Simulation summary

| Formula | Space group | Functional | Remark | Result |
|---|---|---|---|---|
| MgBeMn2Ga4Mo3O16 | P3m1 | DFT-HSE06 | - | volume of the conventional unit cell 287.3 Å³; number of atoms in the cell 27 |
| Cu₄Ga₄SSeTe₆ | Pm, #6 | PET-MAD-S 1.6 (machine-learned potential) | - | cell volume 352.0 Å³; number of formula units Z 1 |
| SeTeZr | R3m, #160 | PBE+D3(BJ) | - | unit cell volume (hexagonal axes) 241.2 Å³; number of atoms in the cell 9; volume per atom 26.80 Å³ |
| delta-Pd2Al3 | P-3m1 | PET-OMat-S (machine-learned potential) | - | unit-cell volume (Z = 1) 81.31 Å³ |
| Bi₄Br₂Ru | I4/m, #87 | HSE06+D3 | - | cell volume V 891.5 Å³; number of atoms in the cell 28 |
| Cd₂O₄V | I4/mmm, #139 | DFT-PBEsol | doubtful | unit cell volume (14 atoms) 163.4 Å³ |
| La₂OY₂ | P4/mmm, #123 | DFT-r2SCAN | - | unit cell volume (Z = 1) 131.2 Å³ |
| B₄CeOs | Cmmm, #65 | DFT-r2SCAN | - | volume of the conventional unit cell (Z = 4) 253.4 Å³ |
| K₂Cd(SeO₄)₂·2H₂O | P-1, #2 | r2SCAN+rVV10 | - | volume of the conventional unit cell (38 atoms) 483.4 Å³ |
| Na2ScBiSb | P4/nmm | PET-OMat-S (machine-learned potential) | - | volume of the unit cell 314.5 Å³; number of formula units Z 2 |
| AlGaN₅Sc₃ | Cm, #8 | DFT-r2SCAN | - | cell volume V 209.9 Å³; number of formula units Z 2; volume per atom 10.49 Å³ |
| S₅SeZr₃ | R3, #146 | BEEF-vdW | - | unit cell volume (hexagonal axes, 27 atoms) 682.4 Å³; volume per atom 25.28 Å³ |
| Bi | Im-3m | rSCAN | - | conventional cell volume (2 atoms) 62.41 Å³ |
| AlGa₄N₅ | I-4m2, #119 | GFN1-xTB (tight binding) | - | cell volume V 255.9 Å³; number of atoms in the cell 20; volume per atom 12.79 Å³ |
| BiLaO₆Sr₂ | P4/mmm, #123 | DFT-PBEsol | - | unit cell volume 169.1 Å³; number of formula units Z 1 |
| LuInO3 | R3c | DFT-HSE06 | - | unit cell volume (hexagonal axes, 30 atoms) 397.0 Å³ |
| CdO₂Zn | P3m1, #156 | DFT-PBE | - | unit cell volume 58.53 Å³; number of formula units Z 1; volume per atom 14.63 Å³ |
| C₂GeSi₉ | P3m1, #156 | HSE12 | - | unit cell volume 202.1 Å³; number of formula units Z 1; volume per atom 16.84 Å³ |
| Mo₂Nb₂SSe₇ | P3m1, #156 | rVV10 | - | unit-cell volume 261.1 Å³; number of formula units Z 1 |
| Sr3CaZn2 | P4/mmm | optB88-vdW | - | cell volume V 198.0 Å³; number of formula units Z 1 |
| O₆V₂Zn | Amm2, #38 | DFT-PBEsol | - | unit cell volume (Z = 2) 266.7 Å³ |
| Cd2HfSnO6 | R3 | BEEF-vdW | - | volume of the unit cell (hexagonal axes, 30 atoms) 392.9 Å³ |
| HfMn₄Zn | F-43m, #216 | HSE03 | doubtful: a missing or small moment may come from starting with too little spin, or none | unit-cell volume (Z = 4) 303.9 Å³ |
| NaSn3 | Pm-3m | MACE-MPA-0 (machine-learned potential) | - | conventional cell volume 106.3 Å³; number of formula units Z 1 |